Calculated properties

* CuO8W2Y (space group P-1, no. 2), F dopant on an O site, 2i Wyckoff site with reduced coordinates (0.49, 0.27, 0.07): r²SCAN with HSE06 band edges zero phonon line (hole capture at charge 0) 1.42 eV, relaxation energy (hole capture at charge 0) 0.71 eV, mean phonon energy (hole capture at charge 0) 66 meV, lower bound on the Huang Rhys factor (hole capture at charge 0) 10.8, classical barrier to nonradiative capture (hole capture at charge 0) 0.18 eV, emission peak if radiative (hole capture at charge 0) 0.71 eV